At the r²SCAN level, RbInSiO4 (space group P31c) shows a mean Bader basin volume (Rb) of 26.0 Å³, a mean Bader basin volume (In) of 15.0 Å³, a mean Bader basin volume (Si) of 2.8 Å³ and a mean Bader basin volume (O) of 18.2 Å³. At the r²SCAN level, Ge₂Hf₂Mn (space group C2/m) shows a mean Bader basin volume (Hf) of 15.7 Å³, a mean Bader basin volume (Mn) of 13.6 Å³ and a mean Bader basin volume (Ge) of 20.5 Å³. According to r2SCAN+rVV10, Rb2NiPt2S4 (space group Fmmm) has a mean Bader basin volume (Rb) of 27.2 Å³, a mean Bader basin volume (Ni) of 12.8 Å³, a mean Bader basin volume (Pt) of 21.7 Å³ and a mean Bader basin volume (S) of 25.7 Å³. According to r²SCAN, Sc6MoSb2 (space group P-62m) has a mean Bader basin volume (Sc) of 13.6 Å³, a mean Bader basin volume (Mo) of 44.3 Å³ and a mean Bader basin volume (Sb) of 39.6 Å³. At the r2SCAN+rVV10 level, Br₆InRb₂Tl₃ (space group C2/m) shows a mean Bader basin volume (Rb) of 28.7 Å³, a mean Bader basin volume (Tl) of 33.6 Å³, a mean Bader basin volume (In) of 32.8 Å³ and a mean Bader basin volume (Br) of 42.3 Å³. According to r2SCAN+U+rVV10, Cl₆InNiTl (space group P312) has a mean Bader basin volume (Tl) of 33.1 Å³, a mean Bader basin volume (Ni) of 10.2 Å³, a mean Bader basin volume (In) of 13.6 Å³ and a mean Bader basin volume (Cl) of 30.2 Å³. At the r²SCAN level, Al₈Li₂Ni (space group P4/mmm) shows a mean Bader basin volume (Li) of 3.3 Å³, a mean Bader basin volume (Ni) of 30.1 Å³ and a mean Bader basin volume (Al) of 16.9 Å³. According to r²SCAN, AgAuSr (space group P6̄m2) has a mean Bader basin volume (Sr) of 19.6 Å³, a mean Bader basin volume (Ag) of 26.6 Å³ and a mean Bader basin volume (Au) of 31.4 Å³. At the r2SCAN+rVV10 level, C₂₁H₁₄F₂O₂ (space group P1̄) shows a mean Bader basin volume (C) of 10.5 Å³, a mean Bader basin volume (H) of 6.4 Å³, a mean Bader basin volume (O) of 16.0 Å³ and a mean Bader basin volume (F) of 15.9 Å³. According to r²SCAN, Ba₃Pd₄Zn₄ (space group I4̄3m) has a mean Bader basin volume (Ba) of 27.7 Å³, a mean Bader basin volume (Pd) of 23.4 Å³ and a mean Bader basin volume (Zn) of 20.1 Å³. According to r²SCAN, Al₂HfTa₂ (space group P4/mbm) has a mean Bader basin volume (Hf) of 16.0 Å³, a mean Bader basin volume (Ta) of 21.3 Å³ and a mean Bader basin volume (Al) of 14.0 Å³. According to r2SCAN+rVV10, Cs₄O₄Pa (space group C2/m) has a mean Bader basin volume (Cs) of 48.6 Å³, a mean Bader basin volume (Pa) of 16.8 Å³ and a mean Bader basin volume (O) of 16.5 Å³. At the r²SCAN level, RbPdAlF6 (space group Pnma) shows a mean Bader basin volume (Rb) of 27.4 Å³, a mean Bader basin volume (Pd) of 14.6 Å³, a mean Bader basin volume (Al) of 3.0 Å³ and a mean Bader basin volume (F) of 14.1 Å³. At the r2SCAN+U+rVV10 level, Cl₉Cs₃V₂ (space group P6₃/mmc) shows a mean Bader basin volume (Cs) of 35.6 Å³, a mean Bader basin volume (V) of 9.3 Å³ and a mean Bader basin volume (Cl) of 30.1 Å³. According to r2SCAN+rVV10, C13H8CuF3N2Se (space group C2/m) has a mean Bader basin volume (N) of 13.6 Å³, a mean Bader basin volume (H) of 6.8 Å³, a mean Bader basin volume (Cu) of 14.5 Å³, a mean Bader basin volume (C) of 9.6 Å³, a mean Bader basin volume (Se) of 31.4 Å³ and a mean Bader basin volume (F) of 16.2 Å³. At the r²SCAN level, Nd3Ga (space group Pm-3m) shows a mean Bader basin volume (Nd) of 26.5 Å³ and a mean Bader basin volume (Ga) of 34.5 Å³. At the r²SCAN level, Pd₃PtSr₂Zn₄ (space group P4̄m2) shows a mean Bader basin volume (Sr) of 18.4 Å³, a mean Bader basin volume (Pd) of 23.7 Å³, a mean Bader basin volume (Pt) of 24.8 Å³ and a mean Bader basin volume (Zn) of 15.8 Å³. According to r²SCAN, CaMg₃₀NbO₃₂ (space group P4/mmm) has a mean Bader basin volume (Ca) of 9.6 Å³, a mean Bader basin volume (Mg) of 4.5 Å³, a mean Bader basin volume (Nb) of 13.5 Å³ and a mean Bader basin volume (O) of 14.2 Å³. At the r2SCAN+rVV10 level, C₈H₂₀N₆NiS₂ (space group P1̄) shows a mean Bader basin volume (Ni) of 14.8 Å³, a mean Bader basin volume (C) of 8.3 Å³, a mean Bader basin volume (N) of 11.5 Å³, a mean Bader basin volume (H) of 6.0 Å³ and a mean Bader basin volume (S) of 26.8 Å³. According to r²SCAN, Ir₂Mg₉Sr (space group I4₁/amd) has a mean Bader basin volume (Sr) of 22.9 Å³, a mean Bader basin volume (Mg) of 11.8 Å³ and a mean Bader basin volume (Ir) of 64.4 Å³. At the r²SCAN level, Ag3Cr2O8 (space group Cmce) shows a mean Bader basin volume (Ag) of 15.8 Å³, a mean Bader basin volume (Cr) of 7.4 Å³ and a mean Bader basin volume (O) of 14.1 Å³. At the r²SCAN level, La2Cu4GaAl3 (space group P-4m2) shows a mean Bader basin volume (La) of 22.1 Å³, a mean Bader basin volume (Cu) of 21.4 Å³, a mean Bader basin volume (Ga) of 18.6 Å³ and a mean Bader basin volume (Al) of 12.7 Å³. At the r²SCAN level, Au₃Cu₃Ga₂ (space group R32) shows a mean Bader basin volume (Cu) of 12.1 Å³, a mean Bader basin volume (Au) of 19.3 Å³ and a mean Bader basin volume (Ga) of 12.9 Å³. At the r²SCAN level, AgPdSr (space group Cmcm) shows a mean Bader basin volume (Sr) of 19.7 Å³, a mean Bader basin volume (Pd) of 26.3 Å³ and a mean Bader basin volume (Ag) of 23.6 Å³. At the r2SCAN+rVV10 level, NaSbTe₂ (space group R3̄m) shows a mean Bader basin volume (Na) of 10.2 Å³, a mean Bader basin volume (Sb) of 25.0 Å³ and a mean Bader basin volume (Te) of 44.4 Å³. According to r2SCAN+rVV10, As₄Ca₃Ge (space group Pnma) has a mean Bader basin volume (Ca) of 15.0 Å³, a mean Bader basin volume (Ge) of 17.9 Å³ and a mean Bader basin volume (As) of 33.2 Å³. According to r²SCAN, Mg₈SnZn₂ (space group C2/m) has a mean Bader basin volume (Mg) of 9.4 Å³, a mean Bader basin volume (Zn) of 49.7 Å³ and a mean Bader basin volume (Sn) of 55.6 Å³. At the r2SCAN+rVV10 level, InSbSn (space group Cm) shows a mean Bader basin volume (In) of 24.2 Å³, a mean Bader basin volume (Sn) of 27.0 Å³ and a mean Bader basin volume (Sb) of 30.9 Å³. According to r2SCAN+rVV10, CdHgTe₂ (space group P3m1) has a mean Bader basin volume (Hg) of 29.7 Å³, a mean Bader basin volume (Cd) of 24.6 Å³ and a mean Bader basin volume (Te) of 42.1 Å³. According to r²SCAN, AuInLa₆ (space group I4/mmm) has a mean Bader basin volume (La) of 31.8 Å³, a mean Bader basin volume (Au) of 34.8 Å³ and a mean Bader basin volume (In) of 32.8 Å³. According to r²SCAN, NbCo4Cu (space group F-43m) has a mean Bader basin volume (Nb) of 13.6 Å³, a mean Bader basin volume (Co) of 11.7 Å³ and a mean Bader basin volume (Cu) of 12.5 Å³. At the r²SCAN level, In₂Pd₄Y₃ (space group C2/m) shows a mean Bader basin volume (Y) of 16.3 Å³, a mean Bader basin volume (Pd) of 24.7 Å³ and a mean Bader basin volume (In) of 23.0 Å³.